Calculated properties

| Compound | Symmetry | Case | Theory | Result |
|---|---|---|---|---|
| Cu2Ge2STe3 | R3m | - | MACE-MPA-0 (machine-learned potential) | lowest q = 0 optical phonon frequency ν_opt (minus sign if imaginary) -75.47 cm⁻¹ |
| Ni7Au | Fm-3m | - | r2SCAN meta-GGA | lowest q = 0 optical phonon frequency ν_opt (minus sign if imaginary) 104.0 cm⁻¹ |
| AlPN2 | P-4m2 | - | DFT (PBEsol) | lowest q = 0 optical phonon frequency ν_opt (minus sign if imaginary) -389.8 cm⁻¹ |
| PbSn5Se6 | C2/m | sheared by +3.6% between the [001] and [010] axes | SOGGA11 | lowest q = 0 optical phonon frequency ν_opt (minus sign if imaginary) 56.16 cm⁻¹ |
| pyrite-type platinum pernitride | - | +1.5% strain along the [001] axis, no transverse cell relaxation | DFT (PBEsol) | lowest q = 0 optical phonon frequency ν_opt (minus sign if imaginary) 175.5 cm⁻¹; mean high-frequency relative permittivity 19.31; directionally averaged long-wavelength refractive index 4.395 |
| In2GaAsPSb | Cm | sheared by +1.12% between the [100] and [010] axes | r2SCAN meta-GGA | lowest q = 0 optical phonon frequency ν_opt (minus sign if imaginary) 50.06 cm⁻¹ |
| CdIn4P4Se | R3m | sheared by +2.4% between the [1-100] and [11-20] axes | r2SCAN meta-GGA | lowest q = 0 optical phonon frequency ν_opt (minus sign if imaginary) 32.53 cm⁻¹ |
| Cu2In | Cmcm | ε_biax = +1% in the (001) plane | HSE06 hybrid DFT | lowest q = 0 optical phonon frequency ν_opt (minus sign if imaginary) 69.63 cm⁻¹ |
| CdZn5S4Se2 | P3m1 | sheared by +2.25% between the [0001] and [11-20] axes | r2SCAN meta-GGA | lowest q = 0 optical phonon frequency ν_opt (minus sign if imaginary) 31.14 cm⁻¹; mean high-frequency relative permittivity 5.769; directionally averaged long-wavelength refractive index 2.402 |
| YPd | Cmcm | -1.2% [010] uniaxial strain | HSE06 hybrid DFT | lowest q = 0 optical phonon frequency ν_opt (minus sign if imaginary) 91.58 cm⁻¹ |
| NbWSi | Pnma | in the HfWSi lattice | PET-OMat-S (machine-learned potential) | lowest q = 0 optical phonon frequency ν_opt (minus sign if imaginary) 96.37 cm⁻¹ |
| In5P3As2 | C2 | - | PET-OMat-S (machine-learned potential) | lowest q = 0 optical phonon frequency ν_opt (minus sign if imaginary) 65.68 cm⁻¹ |